First-principles data

Mg₂PN₃(100) [Cmc2₁] covered by Cu₃Sn(100) [Pmmn] by r2SCAN+rVV10 -> shortest film–substrate distance 2.03 Å, interface dipole potential step ΔV 2.41 eV
non-crystalline AsTe (atomic ratio As:Te = 13:87) by r2SCAN+rVV10 -> ρ 5.670 g/cm3, Young's modulus 19.099 GPa, average atomic coordination 2.399, mean bond length 2.798 Å, formation energy E_f 0.127 eV/atom
AuMn₂Ti₃ (P4/mmm) by DFT-r2SCAN -> interband imaginary permittivity ε″ at 3 eV 16, interband imaginary permittivity ε″ at 5 eV 8.9
Fe₂PbCl₈ (C2/m) by r2SCAN+U+rVV10 -> ΘCW -58 K
TaMoS₄ (P-6m2), -1.5% strain along the [0001] axis, no transverse cell relaxation by r2SCAN+rVV10 -> mean nearest-neighbour (NN) spacing 2.436 Å, minimum first-shell distance around Mo 2.421 Å, maximum distance from Mo to its first-shell neighbors 2.421 Å
Pb(110) [Fm-3m] covered by Co₂FeAl(111) [Fm-3m], coincidence cell 4 by r2SCAN+rVV10 -> ideal work of separation (W_sep) 1.99 J/m2, shortest film–substrate distance 2.65 Å, contact potential difference Φ(Co₂FeAl) − Φ(Pb) 0.484 eV
K2SrP4O12 (I-4), interstitial O by DFT-HSE06 -> (+1/0) donor level above the valence band 1.72 eV, (+1/0) donor level below the conduction band 5.92 eV, (0/-1) acceptor level above the valence band 2.98 eV, (0/-1) acceptor level below the conduction band 4.67 eV, (-1/-2) double acceptor level above the valence band 3.05 eV, (-1/-2) double acceptor level below the conduction band 4.59 eV
YPt₂/AlGaN₂(10-10) by r2SCAN with HSE06 band edges (remark: this method failed its lab check) -> n-type Schottky barrier height 2.47 eV, p-type Schottky barrier height 1.71 eV
α-quartz silicon(IV) oxide, N_O–C_O pair by DFT-r2SCAN (remark: C_O–N_O(-1) has rearranged away from the named sites; C_O–N_O(-1) may not be converged; C_O–N_O(-3) may not be converged) -> (-1/-3) transition level above the valence band 5.60 eV
Zn₂CdMgSe₄ (R3m), lattice parameters set to MgCdZn₂S₄ values by DSH -> computed min. direct gap 3.147 eV
C₂₁H₁₆Cl₂O (P-1) by r2SCAN+rVV10 -> occupation n_3p per Cl atom 5.1, band center ε_3p − E_VBM of occupied Cl states -3.73 eV
FeCo5Ge3 (P63/mcm) by PET-OMat-S (machine-learned potential) (remark: without LO-TO splitting) -> highest phonon wavenumber at q = 0 (without LO–TO splitting) 314 cm-1